With DFT (PBEsol), we obtain for Ti2TaZrSi4 (#47) a unit cell volume of 122.6 Å³ and a number of atoms in the cell of 8. With r2SCAN meta-GGA, we obtain for Au7Cu (#139) a unit cell volume of 273.6 Å³ and a number of formula units Z of 2.